platinum bismuth sulfide (Pt<sub>3</sub>Bi<sub>2</sub>S<sub>2</sub>) in I2<sub>1</sub>3, cubic by DFT (r2SCAN) => N(E<sub>F</sub>) including spin-orbit coupling 0.25 per eV per atom
IrGa2Sn in Cmcm by DFT (r2SCAN) => N(E<sub>F</sub>) including spin-orbit coupling 0.29 per eV per atom